Within r2SCAN, Fr2CmO3 (Cmc21) is found to have a net magnetic moment of 6 μB per formula unit, a saturation magnetization of 0.47 T and a spin polarization at the Fermi level of 100 %.